First-principles data

## LiCaLaWO6 (P2_1), (001) surface plane
DFT (r2SCAN) results
surface IP: 5.40 eV